{"formula": "monoclinic Ba3Si2As4", "sg": "C2/c, no. 15", "case": "Ge_As center, at (0.25, 0.2, 0.29), Wyckoff 8f", "xc": "hybrid DFT (HSE06)", "(+1/0) defect level above the top of the valence band [eV]": 0.29, "(+1/0) defect level below the bottom of the conduction band [eV]": 1.04, "(0/-1) defect level above the top of the valence band [eV]": 0.87, "(0/-1) defect level below the bottom of the conduction band [eV]": 0.45}
{"formula": "orthorhombic Ta7W5 intermetallic", "sg": "Cmmm, no. 65", "case": "(041)-oriented surface", "xc": "DFT (r2SCAN)", "work function Φ [eV]": 4.48}
{"formula": "monoclinic lead chromium fluoride PbCrF5", "sg": "C2/c, no. 15", "xc": "r2SCAN+U", "conduction-band effective mass [m_e]": 2.30}
{"formula": "rhombohedral Au3Cs8Br4Cl", "sg": "R-3m, no. 166", "xc": "r2SCAN+rVV10", "avg. Bader charge (Cs) [e]": 0.82, "avg. Bader charge (Au) [e]": -0.78, "avg. Bader charge (Br) [e]": -0.83, "avg. Bader charge (Cl) [e]": -0.86}
{"formula": "rhombohedral sodium lithium thallium fluoride NaLi2TlF6", "sg": "R3, no. 146", "xc": "r2SCAN + spin-orbit coupling", "spin-splitting energy ΔE (VB) [meV]": 17, "conduction-band spin splitting [meV]": 0.00}
{"formula": "tetragonal Cr2TeO6", "sg": "P4_2/mnm, no. 136", "xc": "DFT (r2SCAN)", "net magnetization [μB/atom]": 0.00}
{"formula": "K2Ca(CO3)2", "sg": "R-3m", "case": "electrons", "xc": "r2SCAN + spin-orbit coupling", "maximum S²σ/τ at 300 K [×10¹⁰ W/(m K² s)]": 5.3, "maximum S²σ/τ at 600 K [×10¹⁰ W/(m K² s)]": 17, "maximum S²σ/τ at 900 K [×10¹⁰ W/(m K² s)]": 30}
{"formula": "tetragonal calcium tin fluoride Ca5Sn3F", "sg": "I4/mcm, no. 140", "xc": "DFT (r2SCAN)", "minimum calcium–fluorine bond distance d_min [Å]": 2.35, "nearest-neighbour Sn–Sn distance [Å]": 2.92, "minimum calcium–tin bond distance d_min [Å]": 3.21}
{"formula": "SrCa8Mg4", "sg": "I4/mmm", "xc": "DFT (r2SCAN)", "saturation magnetization [T]": 0.012, "degree of spin polarisation at the Fermi energy [%]": 2}
{"formula": "a-Se-Sb-Te-Ge (20 at.% Sb, 16 at.% Te and 14 at.% Ge, balance Se)", "xc": "r2SCAN+rVV10", "remark": "a learned potential made the glass; its conductivities tend to be high", "Cahill-Pohl minimum thermal conductivity at 300 K [W/mK]": 0.24, "high-temperature limit of the Cahill-Pohl minimum thermal conductivity [W/mK]": 0.24, "compressional wave velocity [km/s]": 2.10, "transverse sound velocity [km/s]": 1.12}
{"formula": "Mg2CdZn4O7", "sg": "R3m", "xc": "DFT (LDA)", "remark": "doubtful: it includes the strain energy of another functional's geometry", "E_f [eV/atom]": -2.00}
{"formula": "HfMnIr2", "sg": "Pmmm", "case": "neutral Ir-on-Mn antisite, 32-atom cell", "xc": "DFT (r2SCAN)", "average DOS within approximately ±0.4 eV of the Fermi level [states/eV per atom]": 0.391, "spin polarisation near the Fermi level [%]": 2.90, "net spin magnetisation per cell [μB]": 3.662, "maximum local spin moment [μB]": 3.962}
{"formula": "trigonal cesium tin telluride CsSn6Te8(21-30) surface", "sg": "P-3, no. 147", "xc": "r2SCAN+rVV10", "E_surf [J/m2]": 0.34}
{"formula": "tetragonal barium copper scandium oxide Ba3Cu3Sc4O12", "sg": "I4/mcm, no. 140", "xc": "r2SCAN+U", "net magnetization [μB/atom]": 0.14}
{"formula": "triclinic C20H22F4I2N4O2", "sg": "P-1, no. 2", "xc": "r2SCAN+rVV10", "conduction-band effective mass [m_e]": 3.70}
{"formula": "Ge/AlP0.875Sb0.125 heterostructure on a (110) GaAs substrate", "xc": "HSE06 + spin-orbit coupling", "remark": "this method failed a lab check: barrier for electrons", "band offset CBM(AlP0.875Sb0.125) − CBM(Ge) [eV]": -0.236}
{"formula": "hexagonal Nb2CoAl3 intermetallic", "sg": "P6_3/mmc, no. 194", "xc": "DFT (r2SCAN)", "maximum local spin magnetic moment μ_spin within a sphere [μB]": 1.01, "avg. spin splitting (VBM − 1 eV to VBM) [eV]": 0.035, "average spin splitting in the lowest 1 eV of unoccupied states [eV]": 0.045, "max. current spin polarization P_max [%]": 0.0, "energy of the lowest competing magnetic order relative to the lowest altermagnetic order [meV per magnetic atom]": 2.4}
{"formula": "rhombohedral zinc iron rhodium oxide Zn2Fe3RhO8", "sg": "R-3m, no. 166", "xc": "r2SCAN+U", "EFG tensor eigenvalue Vzz for Rh [×10²¹ V/m²]": 1.90, "ηQ(Rh)": 0.00}
{"formula": "monoclinic magnesium tin bromide Mg5SnBr12", "sg": "C2/m, no. 12", "xc": "r2SCAN+rVV10", "avg. Bader charge (Mg) [e]": 1.71, "avg. Bader charge (Sn) [e]": 1.17, "avg. Bader charge (Br) [e]": -0.81}
{"formula": "NaAg2AsO4", "sg": "I-42m", "xc": "r2SCAN shifted to the HSE06 gap", "long-wavelength limit of the optical refractive index n∞": 1.86, "electronic contribution to the dielectric constant": 3.47, "index of refraction at 589 nm": 1.96, "birefringence in the long-wavelength limit": 0.040, "optical birefringence at 589 nm": 0.016, "direct absorption onset at α = 1 μm⁻¹ [eV]": 2.30}
{"formula": "rhombohedral BSeF", "sg": "R3m, no. 160", "xc": "r2SCAN+rVV10 and r2SCAN", "Fröhlich α (electrons)": 0.518, "e⁻ polaron binding energy [meV]": 43, "m*_pol (electron) [m_e]": 0.47, "hole Fröhlich coupling constant": 0.485, "binding energy of the hole polaron [meV]": 41}
{"formula": "orthorhombic Y3Ga9Al2 intermetallic", "sg": "Immm, no. 71", "xc": "DFT (r2SCAN)", "K0 [GPa]": 79}
{"formula": "CsRbTe", "sg": "F-43m", "xc": "DFT (r2SCAN)", "remark": "doubtful", "hole effective mass (harmonic mean over directions) [m_e]": 2.241}
{"formula": "tetragonal lithium copper oxide LiCuO", "sg": "I4/mmm, no. 139", "case": "p-type transport", "xc": "r2SCAN + spin-orbit coupling", "remark": "The undoped crystal's own electrons and holes change the coefficient by 10 μV/K or more up to 10¹⁸ per cm³ at 900 K, and the second set's often at heavier doping and lower temperature too. Those values hang on the gap, and on giving electrons and holes the same relaxation time. r2SCAN usually makes a gap too narrow. HSE06 gives these bands a gap of 2.29 eV", "Seebeck coefficient at 600 K and a carrier concentration of 1e+18 cm⁻³ [μV K⁻¹]": 731, "Seebeck coefficient at 600 K and a carrier concentration of 1e+19 cm⁻³ [μV K⁻¹]": 533, "Seebeck coefficient at 600 K and a carrier concentration of 1e+20 cm⁻³ [μV K⁻¹]": 337, "Seebeck coefficient at 600 K and a carrier concentration of 1e+21 cm⁻³ [μV K⁻¹]": 160}
{"formula": "cubic Lu2O3", "xc": "BEEF-vdW", "E_f [eV/atom]": -3.57, "lab value": "formation enthalpy = -1878.2 kJ/mol (298.15 K)"}
{"formula": "monoclinic KSeO2F", "sg": "P2_1/m, no. 11", "xc": "SevenNet-0 (machine-learned potential)", "lowest optical-branch frequency at the BZ center (negative for an imaginary mode) [cm⁻¹]": 36.29}
{"formula": "monoclinic HfO2", "sg": "P2_1/c, no. 14", "case": "Ba_Hf–In_Hf", "xc": "hybrid DFT (HSE06)", "remark": "shallow levels aren't counted", "lowest stable charge state [e]": -3}
{"formula": "tetragonal calcium rhodium phosphide Ca4RhP", "sg": "P4/mmm, no. 123", "xc": "DFT (r2SCAN)", "EFG tensor eigenvalue Vzz for Ca [×10²¹ V/m²]": -0.71, "ηQ(Ca)": 0.92, "Ca quadrupolar coupling constant CQ (absolute value) [MHz]": 0.699, "position of the highest-frequency peak in the calcium NQR spectrum [MHz]": 0.136, "EFG tensor eigenvalue Vzz for Rh [×10²¹ V/m²]": -0.61, "ηQ(Rh)": 0.00}
{"formula": "monoclinic silver copper zirconium selenide AgCuZrSe3", "sg": "P2_1/m, no. 11", "xc": "DFT (r2SCAN)", "second-order elastic constant C46 [GPa]": 7.2}
{"formula": "a-Al21.9Hf9.5Si8.4O43.4N16.9", "xc": "r2SCAN+rVV10", "remark": "a learned potential made the glass", "optical relative permittivity ε_opt": 3.59, "static dielectric constant": 11.2}
{"formula": "Rb2GeClBr3", "sg": "Immm", "xc": "PBEsol+D3(BJ)", "conduction-band effective mass [m_e]": 0.18}
{"formula": "triclinic lutetium zirconium oxide Lu4Zr3O12", "sg": "P1, no. 1", "case": "conduction electrons", "xc": "HSE06 + spin-orbit coupling", "maximum S²σ/τ at 300 K [×10¹⁰ W/(m K² s)]": 8.2, "maximum S²σ/τ at 600 K [×10¹⁰ W/(m K² s)]": 10, "maximum S²σ/τ at 900 K [×10¹⁰ W/(m K² s)]": 11}